{"compound": "NbGe₂ (niobium digermanide)", "space_group": "I4/mmm, tetragonal", "method": "r2SCAN", "unit cell volume (6 atoms) [Å³]": 97.56, "volume per atom [Å³]": 16.26}
{"compound": "LaAg₂O₄", "space_group": "I4₁/a, tetragonal", "method": "r2SCAN", "unit-cell volume [Å³]": 385.3, "number of formula units Z": 4}
{"compound": "Li₂BaAsP", "space_group": "I4mm, tetragonal", "method": "AM05", "unit-cell volume [Å³]": 205.0, "number of atoms in the cell": 10}
{"compound": "Sr₂YNbO₆ (strontium yttrium niobate)", "space_group": "Fm3̄m, cubic", "method": "r2SCAN", "cell volume (40 atoms) [Å³]": 581.2}
{"compound": "AgAl", "space_group": "P-6m2", "method": "PBE", "unit cell volume [Å³]": 33.86, "number of atoms in the cell": 2, "volume per atom [Å³]": 16.93}
{"compound": "InGaScAlO₆", "space_group": "Cm, monoclinic", "method": "LDA", "volume of the unit cell [Å³]": 230.9, "number of formula units Z": 2}
{"compound": "RhAuGe₂", "space_group": "Pmn2₁, orthorhombic", "method": "PBEsol", "volume of the unit cell [Å³]": 130.9, "number of formula units Z": 2}
{"compound": "Cs2FI", "space_group": "P4/mbm", "method": "PBEsol", "volume of the conventional unit cell (Z = 2) [Å³]": 313.8}
{"compound": "CaCu", "space_group": "Pm3̄m, cubic", "method": "HSE12s", "volume of the unit cell [Å³]": 48.31, "number of atoms in the cell": 2, "volume per atom [Å³]": 24.16}
{"compound": "Cd₂ZnC₁₀N₄O₈H₁₄Cl₄", "space_group": "P1̄, triclinic", "method": "PET-OMat-S (machine-learned potential)", "unit cell volume (Z = 1) [Å³]": 561.7, "volume per atom [Å³]": 13.06}
{"compound": "SiAs₂O₇", "space_group": "P2₁, monoclinic", "method": "r2SCAN", "conventional cell volume (Z = 2) [Å³]": 244.8}
{"compound": "MgAl2Se4", "space_group": "Aem2", "method": "HSE06", "cell volume [Å³]": 714.3, "number of formula units Z": 4}
{"compound": "TiTaSi", "space_group": "Ima2, orthorhombic", "method": "r2SCAN", "unit cell volume (12 atoms) [Å³]": 188.1, "volume per atom [Å³]": 15.68}
{"compound": "ScAgAl", "space_group": "P6̄m2, hexagonal", "method": "r2SCAN", "unit cell volume (3 atoms) [Å³]": 56.44}
{"compound": "Hg5Ga2S8", "space_group": "I-4m2", "method": "r²SCAN+rVV10", "unit cell volume [Å³]": 715.2, "number of atoms in the cell": 30, "volume per atom [Å³]": 23.84}
{"compound": "Mn₂SiGe", "space_group": "P2₁, monoclinic", "method": "HSE06", "remark": "doubtful", "conventional cell volume [Å³]": 123.1, "number of formula units Z": 2}